We ran LDA on LaInO3 [P63/mmc] and found that its unit-cell volume is 151.0 Å³ and its number of formula units Z is 2.

We ran HSE06 on BiInS3 [Pnma] and found that its unit-cell volume (20 atoms) is 493.4 Å³.